First-principles data

r2SCAN+rVV10 with HSE06 band edges predicts that vacancy-ordered double perovskite cesium zirconium chloride (111) with a trigonal hafnium disulfide (0001) overlayer has a valence offset (film less substrate) of 0.960 eV and a conduction offset (film less substrate) of -2.12 eV. r2SCAN predicts that SrAuZn2Ge (I4mm) has an electrons per atom (filled shells, Au 5d) of 9.8, a band centre from the Fermi level (filled shells, Au 5d) of -4.91 eV, an electrons per atom (filled shells, Zn 3d) of 10, a band centre from the Fermi level (filled shells, Zn 3d) of -7.46 eV, an electrons per atom (filled shells, Ge 4s) of 1.7 and a band centre from the Fermi level (filled shells, Ge 4s) of -8.59 eV. r2SCAN predicts that TaCoAl (No. 189) has a net spin moment (with spin-orbit coupling) of 0.99 μB per formula unit. PBEsol+DMFT at 600 K with a fixed double counting predicts that Mn2Ga2Sn3Si2 (No. 139) (double counting: fixed, bands: pbesol, kelvin: 600) has a magnetic ions' share of the states at the poorer edge of the gap by DMFT, taken as 0 if there is no gap or a wide band sets it of 0.00 %. r2SCAN gives Fe4CoRh (No. 12) a plasma frequency of 5.76 eV, a rms Fermi velocity of 5.71 ×10⁵ m/s, a resistivity times mean free path of 10.9 ×10⁻¹⁶ Ω m², a lowest plasma frequency of 5.46 eV, a highest plasma frequency of 5.96 eV and a resistivity times mean free path along best axis of 9.89 ×10⁻¹⁶ Ω m². r2SCAN gives SrMg2Ge (P4/nmm) a density of 3.42 g/cm³, an energy above competing phases of 14 meV/atom, a cohesive energy of 2.74 eV/atom and a states at Fermi level of 0.14 per eV per atom. r2SCAN+rVV10 gives Y5Br8 (No. 12) a nearest neighbours (Y–Br) of 2.77 Å. r2SCAN+U gives BaCrAsO6 (No. 149) a mean on site force constant (Ba) of 82 N/m, a mean on site force constant (Cr) of 511 N/m, a mean on site force constant (As) of 511 N/m and a mean on site force constant (O) of 239 N/m. r2SCAN+rVV10 predicts that NaSnP (No. 186) (at T = 300 K) has a cubic forces at classical thermal displacements percent of harmonic of 20, a four phonon percent of heat carrying phonons scattering of 15 and a tunnelling percent of conductivity of 2. HSE03 predicts that Nb2Ru3Co (No. 166) has a lowest optical phonon at the zone centre (negative if imaginary) of -149.8 cm⁻¹. HSE06 gives Rb4KAg3F12 (No. 139) a sizes of the largest moments within atomic spheres (Ag) of 0.93 μB and a sizes of the largest moments within atomic spheres (F) of 0.16 μB. PBEsol gives Pb2Zn3S2Se3 (No. 160) (remark: without LO-TO splitting) a top optical phonon of 307 cm-1. r2SCAN predicts that RbTlSO4 (No. 63) has an energy above hull of 30 meV/atom, a cohesive energy of 4.13 eV/atom, a density of 4.95 g/cm³ and a formation energy with spin-orbit coupling of -1.651 eV/atom. r2SCAN predicts that FeSbAs (No. 31) has an energy of formation of -0.01 eV/atom. r2SCAN predicts that LaUBe26 (No. 209) has an interband ε2 (3 eV) of 17 and an interband ε2 (5 eV) of 9.8. r2SCAN gives Nb4InC2S (No. 187) a unscreened plasma energy of free electrons of 4.39 eV, a least unscreened plasma energy over polarisations of 2.12 eV, a lowest plasmon of 20.99 eV, a plasmonic quality −ε1/ε2 at 633 nm of 0.09, a sunlight absorbed by an opaque piece of 41 % and a daylight through a 10 nm film of 29 %.